Calculated properties

1. Cs₂Te₂ [Cmmm], temperature: 300: self-consistent phonons (a learned potential corrected by r2SCAN+rVV10, on DFT's structure as the potential relaxed it when warm) minimum static SCPH frequency in the supercell at room temperature with a machine-learned potential corrected to r2SCAN 20 1/cm, static ω of the softest cell-doubling phonon (T = 300 K, SCPH, r²SCAN-corrected ML potential) 25 1/cm, lowest static optical phonon frequency at Γ (SCPH, r²SCAN-corrected potential, 300 K) 40 1/cm, SCPH anharmonicity parameter σ at room temperature with an interatomic potential corrected to the r2SCAN+rVV10 level 0.28, vibrational free energy F_vib at room temperature (SCPH, r²SCAN-corrected ML potential) -96.7 meV atom⁻¹, vibrational entropy at 300 K by SCPH in a potential corrected to r2SCAN 226.4 J/(mol K)